Calculated properties

r2SCAN meta-GGA predicts that tetragonal dimanganese arsenide(001) [P4/nmm] (Mn-terminated, with As beneath) has an outward relaxation of surface Mn atoms relative to the slab center of -0.17 Å.

r2SCAN+rVV10 predicts that monoclinic C$_{8}$H$_{4}$O$_{4}$Sn(20$\bar{1}$) [C2] (terminated by H (out of HC), with HO (out of HCO), C, C (out of HCO), C (out of HC) and C beneath) has an outward relaxation of surface H atoms relative to the slab center of -0.03 Å.

r2SCAN meta-GGA gives the (010) surface of MgZn2O3 [Cc] (ending in MgZnO2 over Zn2O2) an outward relaxation of surface Mg atoms relative to the slab center of -0.12 Å, an outward relaxation of surface O atoms relative to the slab center of -0.01 Å and an outward relaxation of surface Zn atoms relative to the slab center of -0.25 Å.

r2SCAN+rVV10 gives the (001) surface of Ca(H2SO4)2(HSO4)2 [P-1] (ending in HO over O) an outward relaxation of surface H atoms relative to the slab center of -0.08 Å and an outward relaxation of surface O atoms relative to the slab center of -0.06 Å.

r2SCAN+rVV10 predicts that the (011) surface of C8H12Cu2O8P2 [P21/c] (ending in half a plane of H over 3 H) has an outward relaxation of surface H atoms relative to the slab center of 0.02 Å.

r2SCAN meta-GGA gives tetragonal BaNiSn$_{3}$(100) [I4mm] (BaNiSn$_{3}$-terminated, with BaNiSn$_{3}$ beneath) an outward relaxation of surface Ba atoms relative to the slab center of 0.11 Å, an outward relaxation of surface Ni atoms relative to the slab center of -0.33 Å and an outward relaxation of surface Sn atoms relative to the slab center of 0.04 Å.

r2SCAN meta-GGA predicts that orthorhombic ZrMnP(100) [Pnma] (Zr-terminated, with Mn beneath) has an outward relaxation of surface Zr atoms relative to the slab center of -0.12 Å.

r2SCAN meta-GGA predicts that tetragonal PuSn$_{2}$(001) [I4$_{1}$/amd] (Sn-terminated, with Pu beneath) has an outward relaxation of surface Sn atoms relative to the slab center of -0.17 Å.

r2SCAN meta-GGA gives the (100) face of macedonite (lead titanium oxide) (terminated by half a plane of PbO, with TiO$_{2}$ beneath) an outward relaxation of surface Pb atoms relative to the slab center of -0.11 Å and an outward relaxation of surface O atoms relative to the slab center of -0.15 Å.

r2SCAN meta-GGA gives tetragonal cadmium silicon diphosphide(110) [I$\bar{4}$2d] (P-terminated, with CdSi beneath) an outward relaxation of surface P atoms relative to the slab center of 0.30 Å.

r2SCAN meta-GGA gives monoclinic Be$_{2}$Sn$_{2}$As$_{3}$P(100) [C2] (terminated by half a plane of As, with BeSn beneath) an outward relaxation of surface As atoms relative to the slab center of 0.02 Å.

r2SCAN meta-GGA predicts that L21 Co$_{2}$TiAl(100) (terminated by half a plane of Co, with TiAl beneath) has an outward relaxation of surface Co atoms relative to the slab center of -0.14 Å.